First-principles data

Crystal & Symmetry & Functional & Result \\
\hline
vanadium indium antimonide V6InSb & Pm-3 & r²SCAN & volume of the conventional unit cell 119.6 Å³; number of atoms in the cell 8 \\
Cs12SrHg11Sb12Se36 & Cm & HSEsol & volume of the conventional unit cell (Z = 2) 4689 Å³; volume per atom 32.56 Å³ \\
Mg2BeHgZn2S6 & C2 & r²SCAN & unit cell volume 491.7 Å³; number of formula units Z 2 \\
calcium bismuth chloride Ca2BiCl & R-3m & PET-MAD-S 1.6 (machine-learned potential) & conventional cell volume (hexagonal axes) 371.7 Å³; number of formula units Z 3 \\
In4Sb3Se & Cmmm & PBEsol & unit-cell volume 427.4 Å³; number of atoms in the cell 16; volume per atom 26.71 Å³ \\
Ge2H6O2Se & Cmcm & r²SCAN+D3(BJ) & conventional cell volume (44 atoms) 601.8 Å³ \\
Ga6AlPSb6 & Imm2 & SevenNet-0 (machine-learned potential) & cell volume 797.0 Å³; number of formula units Z 2 \\
Sr2Fe3Al9 intermetallic & Cmcm & r²SCAN & unit cell volume (Z = 4) 1002 Å³ \\
Magnéli phase V5O9 & - & PBE0 & unit-cell volume (28 atoms) 283.4 Å³ \\
InTaP2O8 & C2/m & r²SCAN & volume of the conventional unit cell (24 atoms) 376.7 Å³ \\
In4SeS7 & Cm & HSE06+D3(BJ) & cell volume V 531.0 Å³; number of atoms in the cell 24 \\
sodium lead iodide Na2PbI4 & I4/mmm & r²SCAN & cell volume 544.7 Å³; number of atoms in the cell 14 \\